Simulation summary

With r2SCAN, we obtain for CdMg2S3 (space group C2/m) an enthalpy of formation of -1.3 eV/atom.